Computed values

CoW$_2$Cl$_{10}$ (space group Cc)
functional: r²SCAN+U+rVV10 and HSE06
frequency of the most intense IR-active phonon: 363 cm-1
I$_{IR}$ of the strongest band: 419 km/mol
sum of IR intensities: 1892 km/mol
highest polar LO phonon frequency: 387 cm-1

CuMg$_2$AlSe$_4$ (space group I-42m)
functional: r²SCAN
frequency of the most intense IR-active phonon: 348 cm-1
I$_{IR}$ of the strongest band: 726 km/mol
sum of IR intensities: 2125 km/mol
highest polar LO phonon frequency: 379 cm-1